First-principles data

Within r2SCAN meta-GGA, a SrPd2GaAl(001) slab [P4/nmm] (top layer Sr, then Al) is found to have a work function of 2.21 eV.

Within r2SCAN meta-GGA, the (211) surface of B2 ScAl [Pm-3m] is found to have a work function of 3.47 eV.

Within DFT-LDA, a NaZrS2(11-20) slab [R-3m] (5.4 Å film) is found to have a work function of 3.83 eV.

Within r2SCAN meta-GGA, a TmFe3Si2(11-20) slab [P6/mmm] is found to have a work function of 3.91 eV.

Within r2SCAN meta-GGA, a Ce3Ga4Cl(101) slab [I4/mcm] (top layer Cl, then Ga) is found to have a work function of 3.75 eV.

a ZrMoSi(100) slab [Pnma] (10.4 Å film) was studied in DFT (PBEsol), where its work function equals 3.22 eV.

a Ca5Ga2N4(001) slab [Cmce] (top layer half a plane of Ca, then CaN) was studied in r2SCAN meta-GGA, where its work function equals 2.46 eV.

a Sc3CS2(001) slab [Immm] (top layer S, then Sc) was studied in r2SCAN meta-GGA, where its work function equals 3.12 eV.